Q: What does r²SCAN give for Zn4S3Te [Pm]?
A: The hole mass (harmonic mean over directions) is 0.353 m_e, the shear modulus (Hill average) is 31.50 GPa, the Young's modulus (Hill average) is 81.87 GPa, the Poisson's ratio (Hill average) is 0.300 and the longitudinal speed of sound in a polycrystal is 4.866 km/s.

Task: estimate the PBEsol result for FrRb2TaTe4 [I-42m, #121].
Answer: hole mass (harmonic mean over directions) 0.804 m_e

Q: What does BEEF-vdW give for Li2Ba2AsBi [Ama2, #40]?
A: The hole mass (harmonic mean over directions) is 0.235 m_e.

Task: estimate the PBEsol result for ordered KNa0.5Li0.5ZnSe2 [C222, #21] (remark: doubtful).
Answer: hole mass (harmonic mean over directions) 0.848 m_e

Q: What does mTASK give for CsCl-type calcium oxide?
A: The hole mass (harmonic mean over directions) is 0.760 m_e.

Task: estimate the PBEsol result for IrBiS [P213] (-3.6% uniaxial strain along [001]) (remark: doubtful).
Answer: hole mass (harmonic mean over directions) 0.398 m_e

Q: What does r²SCAN give for Sr3OS2 [P-3m1]?
A: The hole mass (harmonic mean over directions) is 0.632 m_e.

Q: What does PBEsol give for HgZn3Se4 [I-42m]?
A: The hole mass (harmonic mean over directions) is 0.135 m_e, the shear modulus (Hill average) is 24.14 GPa, the Young's modulus (Hill average) is 64.02 GPa, the elastic constant C11 is 80.86 GPa and the elastic constant C12 is 51.61 GPa.